Simulation summary

| crystal | space group | theory | lowest photon energy with direct absorption coefficient α_dir ≥ 1 μm⁻¹ [eV] | theoretical onset energy in excess of the band gap E_g [eV] | lowest photon energy with direct absorption coefficient α_dir ≥ 10 μm⁻¹ [eV] | α at 589 nm (direct transitions only) [per μm] | photovoltaic efficiency limit of a 0.5 μm film from direct optical transitions [%] |
|---|---|---|---|---|---|---|---|
| hexagonal K2ReH9 | P-62m, hexagonal | r2SCAN shifted to the HSE06 gap | 6.54 | 0.09 | 6.66 | 0.00 | 0.0 |
| LiTlHgF6 | P-31c | r2SCAN shifted to the HSE06 gap | 4.16 | 0.68 | 5.07 | 0.00 | 0.0 |
| monoclinic K4Ge(P2S6)2 | C2/c, monoclinic | r2SCAN+rVV10 shifted to the HSE06 gap | 3.30 | 0.14 | 3.90 | 0.00 | 2.2 |
| Rb2ZnCl4 | Pnma | r2SCAN+rVV10 shifted to the HSE06 gap | 6.08 | 0.10 | 6.83 | 0.00 | 0.0 |
| rhombohedral MgMn3O7 | R-3, rhombohedral | r2SCAN+U shifted to the HSE06 gap | 3.78 | 0.16 | 3.95 | 0.00 | 0.3 |
| orthorhombic CuMgVO4 | Cmcm, orthorhombic | r2SCAN shifted to the HSE06 gap | 2.84 | 0.20 | 2.88 | 0.00 | 6.0 |
| monoclinic Na2Ca3NpS6 | C2/m, monoclinic | r2SCAN shifted to the HSE06 gap | 2.97 | 0.14 | 3.62 | 0.00 | 3.6 |
| rhombohedral Li2TlBiBr6 | R-3, rhombohedral | r2SCAN+rVV10 shifted to the HSE06 gap | 3.61 | 0.11 | 3.96 | 0.00 | 0.9 |
| C9H16N3O5P | P-1 | r2SCAN+rVV10 shifted to the HSE06 gap | 4.38 | 0.05 | 4.88 | 0.00 | 0.0 |
| monoclinic Ag3Ga(PO4)2 | C2/m, monoclinic | r2SCAN shifted to the HSE06 gap | 4.21 | 1.03 | 5.24 | 0.00 | 0.2 |
| C30H36Cl4Mn2N6 | P-1 | r2SCAN+rVV10 shifted to the HSE06 gap | 3.79 | 0.20 | 5.69 | 0.00 | 0.3 |
| monoclinic Na2IrH7 | C2/c, monoclinic | r2SCAN+rVV10 shifted to the HSE06 gap | 5.21 | 0.52 | 5.89 | 0.00 | 0.0 |